First-principles data

formula & space group & method & direct absorption edge (α = 1 μm⁻¹) [eV] & theoretical excess of the optical onset over the energy gap [eV] & direct absorption edge (α = 10 μm⁻¹) [eV] & direct optical absorption coefficient α at λ = 589 nm [per μm] & ideal solar cell efficiency η (thickness L = 0.5 μm, direct absorption) [%] \\
\hline
ordered MgTe0.5Se0.5 & Cm & r²SCAN+rVV10 shifted to the HSE06 gap & 3.29 & 0.27 & 4.42 & 0.00 & 2.6 \\
SrPtWO6 & P312 & r²SCAN shifted to the HSE06 gap & 3.51 & 0.09 & 3.74 & 0.00 & 1.2 \\
K2NaPuF8 & I4/mmm & r²SCAN shifted to the HSE06 gap & 4.60 & 0.93 & 4.72 & 0.00 & 0.2 \\
C23H38N2O & C2 & r²SCAN+rVV10 shifted to the HSE06 gap & 6.15 & 0.49 & 6.65 & 0.00 & 0.0 \\
C32H24Br4N8O10Zn & P-1 & r²SCAN+rVV10 shifted to the HSE06 gap & 3.76 & 0.50 & 3.83 & 0.00 & 1.3 \\
Na2Co2B12O21 & C2/c & r²SCAN+U shifted to the HSE06 gap & 5.09 & 0.23 & 8.17 & 0.00 & 0.0 \\
Sn3BrF5 & P21/c & r²SCAN shifted to the HSE06 gap & 3.97 & 0.01 & 4.26 & 0.00 & 0.0 \\
RbPb2F5 & Immm & r²SCAN shifted to the HSE06 gap & 5.35 & 0.21 & 5.52 & 0.00 & 0.0 \\
C5H5BBrNO2 & P21/c & r²SCAN+rVV10 shifted to the HSE06 gap & 4.59 & 0.09 & 4.78 & 0.00 & 0.0 \\
BaLa2PtO5 & P4/mbm & r²SCAN shifted to the HSE06 gap & 4.00 & 0.33 & 4.13 & 0.00 & 0.0 \\
KCrUO6 & P21/c & r²SCAN+U shifted to the HSE06 gap & 3.51 & 0.00 & 4.51 & 0.00 & 1.2 \\
Li6PuO6 & R-3m & r²SCAN shifted to the HSE06 gap & 3.54 & 0.63 & 4.58 & 0.00 & 0.5 \\
CsNa2Be6(BO3)5 & C2 & r²SCAN shifted to the HSE06 gap & 6.91 & 0.72 & 8.20 & 0.00 & 0.0 \\
C10H6Cu2N4 & C2/c & r²SCAN+rVV10 shifted to the HSE06 gap & 2.91 & 0.16 & 3.17 & 0.00 & 5.5 \\
chalcopyrite CuBS2 & - & r²SCAN shifted to the HSE06 gap & 3.33 & 0.57 & 3.94 & 0.00 & 1.7 \\
ordered Rb0.8K0.2F & I4/m & r²SCAN shifted to the HSE06 gap & 7.83 & 0.12 & 8.76 & 0.00 & 0.0 \\